1. hexagonal KNbO2 (#194), temperature: 300: Boltzmann equation in r²SCAN mean phonon thermal conductivity at 300 K calculated with the r2SCAN functional 27.4 W m-1 K-1, minimum principal component of κph(300 K) from the BTE at the r²SCAN level 10.12 W m-1 K-1, κL anisotropy (max/min) at 300 K from the r²SCAN phonon BTE 3.56, r2SCAN Boltzmann-equation mean phonon linewidth relative to frequency at 300 K 0.68 %, Wigner coherence term as a fraction of the total lattice thermal conductivity at 300 K (r2SCAN, Boltzmann transport) 0.35 %